Calculated properties

InNbO4 in Cmmm by LDA => unit cell volume (12 atoms) 144.4 Å³